DFT results

Task: estimate the r2SCAN+rVV10 result for TmMg(100) [Pm3̄m] on LaP(100) [Fm3̄m].
Answer: shortest distance across 2.68 Å and interface dipole -0.244 eV

Task: estimate the r2SCAN+rVV10 result for TiSi₂(021) [Cmcm] on RbDyO₂(101̄4) [R3̄m].
Answer: shortest distance across 1.76 Å and interface dipole 3.90 eV

Q: What does r2SCAN+rVV10 give for SiO₂(101̄1) [P3₂21] on InGaAs₂(100) [P4̄m2] [zincblende (110)], coincidence cell 2?
A: The shortest distance across is 1.81 Å.

Task: estimate the r2SCAN+rVV10 result for Pm-3n Nb3Te(100) on I-42d AgAlS2(101).
Answer: shortest distance across 2.46 Å and interface dipole -1.05 eV

Task: estimate the r2SCAN+rVV10 result for SrNb₄O₆(001) [P4/mmm] on BaHfN₂(001) [P4/nmm].
Answer: shortest distance across 2.20 Å and interface dipole 2.24 eV

Task: estimate the r2SCAN+rVV10 result for Fm-3m Ag(110) on C2/c ZrMo2O8(001).
Answer: shortest distance across 2.22 Å and interface dipole -1.02 eV

Task: estimate the r2SCAN+rVV10 result for P63/mmc C(0001) on Pnnm FeP2(010).
Answer: shortest distance across 3.30 Å and interface dipole -1.18 eV

Q: What does r2SCAN+rVV10 give for YCu₅(0001) [P6/mmm] on GeTe(111) [Fm3̄m]?
A: The shortest distance across is 2.49 Å and the interface dipole is 0.36 eV.

Q: What does r2SCAN+rVV10 give for Au(110) [Fm3̄m] on GaF₃(101̄4) [R3̄c]?
A: The shortest distance across is 2.42 Å and the interface dipole is -2.76 eV.

Task: estimate the r2SCAN+rVV10 result for Ti₂O₃(0001) [R3̄c] on K₂S(111) [Fm3̄m].
Answer: shortest distance across 2.43 Å and interface dipole 3.10 eV

Q: What does r2SCAN+rVV10 give for P3121 GeO2(10-11) on I4/mmm Ba4Sb2O(001)?
A: The shortest distance across is 2.16 Å.

Task: estimate the r2SCAN+rVV10 result for Ti₃SiC₂(0001) [P6₃/mmc] on AgAlS₂(103) [I4̄2d].
Answer: shortest distance across 2.38 Å and interface dipole 0.21 eV

Q: What does r2SCAN+rVV10 give for Hf₃AlN(001) [Cmcm] on B₄C(010) [Cm]?
A: The shortest distance across is 1.44 Å and the interface dipole is -0.525 eV.

Q: What does r2SCAN+rVV10 give for P-3m1 HfTe2(0001) on I4/mmm Ca4As2O(101)?
A: The shortest distance across is 3.01 Å and the interface dipole is 1.74 eV.

Q: What does r2SCAN+rVV10 give for Nb(111) [Im3̄m] on Na₂S(111) [Fm3̄m]?
A: The shortest distance across is 2.61 Å and the interface dipole is 2.49 eV.

Q: What does r2SCAN+rVV10 give for Fm-3m ScAs(100) on P63/mmc MoSe2(0001)?
A: The shortest distance across is 3.52 Å and the interface dipole is -0.06 eV.